First-principles data

crystal & space group & system & functional & volume [A^3/atom] \\
\hline
tetragonal tungsten bronze Ta₅Ba₃O₁₅ & - & - & r2SCAN meta-GGA & 13.8 \\
AlHf₅ & #65 & - & r2SCAN meta-GGA & 21.0 \\
Al₂Zr₅Sc & #55 & - & r2SCAN meta-GGA & 21.0 \\
NbHfPbCaO₆ & #129 & - & r2SCAN meta-GGA & 13.4 \\
PtSrBaGe & #160 & - & WC & 35.1 \\
AlSc & #75 & - & r2SCAN meta-GGA & 19.3 \\
CdNi₂Sc & #225 & - & r2SCAN meta-GGA & 15.0 \\
Al₂InNAs₂ & #119 & (001) plane strained biaxially by +3% & SCAN+rVV10 & 19.3 \\